Computed values

Within G0W0@r2SCAN, before the exciton, CaHSBr in P63mc is found to have a theoretical QP gap E_g (G₀W₀, no e–h interaction) of 6.76 eV.
Within G0W0@r2SCAN, before the exciton, SrAs2O6 in P-31m is found to have a theoretical QP gap E_g (G₀W₀, no e–h interaction) of 6.55 eV.
Li2Si2O5 in Ccc2 was studied in G0W0@r2SCAN, before the exciton, where its theoretical QP gap E_g (G₀W₀, no e–h interaction) equals 8.97 eV.
vacancy-ordered double perovskite Cs2ZrBr6 in Fm-3m was studied in G0W0@r2SCAN, before the exciton, where its theoretical QP gap E_g (G₀W₀, no e–h interaction) equals 5.15 eV.
BaBe2N2 in I4/mcm was studied in G0W0@r2SCAN, before the exciton, where its theoretical QP gap E_g (G₀W₀, no e–h interaction) equals 2.71 eV.
ZnC2PH6Cl in Cmc21 was studied in G0W0@r2SCAN, before the exciton, where its theoretical QP gap E_g (G₀W₀, no e–h interaction) equals 4.90 eV.